1. HgMg2Te3 (Cc, no. 9), (010)-oriented surface: r2SCAN+rVV10 surface energy 0.4 J/m2
2. CdLi6Mg2Si3Te12 (I-4, no. 82), (101)-oriented surface: r²SCAN surface energy 0.4 J/m2
3. C15 CaNi2 (Fd-3m), (111) surface: r²SCAN surface energy 1.2 J/m2
4. O5SiSnSr (C2/c, no. 15), (100)-oriented surface, top layer O, then O and SrSnSiO: r²SCAN surface energy 0.7 J/m2